Simulation summary

orthorhombic ZnGdCsS$_3$ (space group No. 63); r2SCAN+rVV10 shifted to the HSE06 gap; onset of direct absorption at 1 per μm 3.73 eV; calculated onset above band gap 0.12 eV; onset of direct absorption at 10 per μm 4.01 eV; direct absorption at 589 nm 0.00 per μm; efficiency of an ideal solar cell 0.5 μm thick by direct absorption 0.4 %
K2GeO3 (space group Cmc21); r2SCAN shifted to the HSE06 gap; onset of direct absorption at 1 per μm 5.33 eV; calculated onset above band gap 0.41 eV; onset of direct absorption at 10 per μm 6.04 eV; direct absorption at 589 nm 0.00 per μm; efficiency of an ideal solar cell 0.5 μm thick by direct absorption 0.0 %
trigonal LaPbNaBr$_6$ (space group No. 163); r2SCAN shifted to the HSE06 gap + spin-orbit coupling; onset of direct absorption at 1 per μm 3.87 eV; calculated onset above band gap 0.37 eV; onset of direct absorption at 10 per μm 4.06 eV; direct absorption at 589 nm 0.00 per μm; efficiency of an ideal solar cell 0.5 μm thick by direct absorption 0.1 %
NaIO3 (space group P63); r2SCAN shifted to the HSE06 gap; onset of direct absorption at 1 per μm 5.63 eV; calculated onset above band gap 0.17 eV; onset of direct absorption at 10 per μm 5.70 eV; direct absorption at 589 nm 0.00 per μm; efficiency of an ideal solar cell 0.5 μm thick by direct absorption 0.0 %
Li6AtBr5 (space group C2/m); r2SCAN shifted to the HSE06 gap; onset of direct absorption at 1 per μm 5.21 eV; calculated onset above band gap 0.26 eV; onset of direct absorption at 10 per μm 5.97 eV; direct absorption at 589 nm 0.00 per μm; efficiency of an ideal solar cell 0.5 μm thick by direct absorption 0.0 %
monoclinic K$_3$ErS$_3$O$_{12}$ (space group No. 7); r2SCAN shifted to the HSE06 gap (remark: 4f levels left out); onset of direct absorption at 1 per μm 7.93 eV; calculated onset above band gap 0.65 eV; onset of direct absorption at 10 per μm 8.43 eV; direct absorption at 589 nm 0.00 per μm; efficiency of an ideal solar cell 0.5 μm thick by direct absorption 0.0 %
Eu(OH)2Cl (space group P21/m); r2SCAN shifted to the HSE06 gap; onset of direct absorption at 1 per μm 2.88 eV; calculated onset above band gap 0.06 eV; onset of direct absorption at 10 per μm 3.01 eV; direct absorption at 589 nm 0.00 per μm; efficiency of an ideal solar cell 0.5 μm thick by direct absorption 5.9 %
LuWO4Cl (space group P-1); r2SCAN shifted to the HSE06 gap; onset of direct absorption at 1 per μm 5.19 eV; calculated onset above band gap 0.40 eV; onset of direct absorption at 10 per μm 5.73 eV; direct absorption at 589 nm 0.00 per μm; efficiency of an ideal solar cell 0.5 μm thick by direct absorption 0.0 %
monoclinic C$_4$H$_9$N$_7$ (space group No. 11); r2SCAN+rVV10 shifted to the HSE06 gap; onset of direct absorption at 1 per μm 6.59 eV; calculated onset above band gap 0.13 eV; onset of direct absorption at 10 per μm 6.63 eV; direct absorption at 589 nm 0.00 per μm; efficiency of an ideal solar cell 0.5 μm thick by direct absorption 0.0 %
monoclinic UMg$_2$Li$_3$S$_6$ (space group No. 12); r2SCAN shifted to the HSE06 gap; onset of direct absorption at 1 per μm 3.42 eV; calculated onset above band gap 0.60 eV; onset of direct absorption at 10 per μm 3.60 eV; direct absorption at 589 nm 0.00 per μm; efficiency of an ideal solar cell 0.5 μm thick by direct absorption 3.1 %
tetragonal V$_2$AcGdO$_8$ (space group No. 119); r2SCAN shifted to the HSE06 gap; onset of direct absorption at 1 per μm 4.80 eV; calculated onset above band gap 0.32 eV; onset of direct absorption at 10 per μm 5.21 eV; direct absorption at 589 nm 0.00 per μm; efficiency of an ideal solar cell 0.5 μm thick by direct absorption 0.0 %
KTlCu2Br4 (space group I222); r2SCAN shifted to the HSE06 gap + spin-orbit coupling; onset of direct absorption at 1 per μm 3.52 eV; calculated onset above band gap 0.33 eV; onset of direct absorption at 10 per μm 3.80 eV; direct absorption at 589 nm 0.00 per μm; efficiency of an ideal solar cell 0.5 μm thick by direct absorption 1.6 %
monoclinic C$_4$H$_{14}$O$_6$P$_2$Sn (space group No. 14); r2SCAN+rVV10 shifted to the HSE06 gap; onset of direct absorption at 1 per μm 7.31 eV; calculated onset above band gap 0.22 eV; onset of direct absorption at 10 per μm 7.47 eV; direct absorption at 589 nm 0.00 per μm; efficiency of an ideal solar cell 0.5 μm thick by direct absorption 0.0 %
Ba5Ho8Zn4O21 (space group I4/m); r2SCAN shifted to the HSE06 gap (remark: 4f levels left out); onset of direct absorption at 1 per μm 5.45 eV; calculated onset above band gap 0.56 eV; onset of direct absorption at 10 per μm 6.02 eV; direct absorption at 589 nm 0.00 per μm; efficiency of an ideal solar cell 0.5 μm thick by direct absorption 0.0 %
monoclinic CdLi$_2$Cs$_2$Cl$_6$ (space group No. 12); r2SCAN+rVV10 shifted to the HSE06 gap; onset of direct absorption at 1 per μm 5.68 eV; calculated onset above band gap 0.42 eV; onset of direct absorption at 10 per μm 6.35 eV; direct absorption at 589 nm 0.00 per μm; efficiency of an ideal solar cell 0.5 μm thick by direct absorption 0.0 %
monoclinic FeCaP$_4$O$_{12}$ (space group No. 15); r2SCAN+U shifted to the HSE06 gap; onset of direct absorption at 1 per μm 5.95 eV; calculated onset above band gap 1.49 eV; onset of direct absorption at 10 per μm 7.34 eV; direct absorption at 589 nm 0.00 per μm; efficiency of an ideal solar cell 0.5 μm thick by direct absorption 0.0 %
monoclinic PtF$_4$ (space group No. 13); r2SCAN+rVV10 shifted to the HSE06 gap; onset of direct absorption at 1 per μm 3.79 eV; calculated onset above band gap 0.21 eV; onset of direct absorption at 10 per μm 4.34 eV; direct absorption at 589 nm 0.00 per μm; efficiency of an ideal solar cell 0.5 μm thick by direct absorption 0.3 %
GaPaCl5 (space group C2/c); r2SCAN+rVV10 shifted to the HSE06 gap; onset of direct absorption at 1 per μm 4.49 eV; calculated onset above band gap 1.20 eV; onset of direct absorption at 10 per μm 5.77 eV; direct absorption at 589 nm 0.00 per μm; efficiency of an ideal solar cell 0.5 μm thick by direct absorption 0.4 %
orthorhombic Na$_3$NpO$_6$H$_2$ (space group No. 43); r2SCAN shifted to the HSE06 gap + spin-orbit coupling; onset of direct absorption at 1 per μm 3.36 eV; calculated onset above band gap 0.14 eV; onset of direct absorption at 10 per μm 4.74 eV; direct absorption at 589 nm 0.00 per μm; efficiency of an ideal solar cell 0.5 μm thick by direct absorption 1.6 %
monoclinic MoCoRbCl$_6$ (space group No. 5); r2SCAN+U+rVV10 shifted to the HSE06 gap; onset of direct absorption at 1 per μm 3.41 eV; calculated onset above band gap 0.11 eV; onset of direct absorption at 10 per μm 5.36 eV; direct absorption at 589 nm 0.00 per μm; efficiency of an ideal solar cell 0.5 μm thick by direct absorption 1.1 %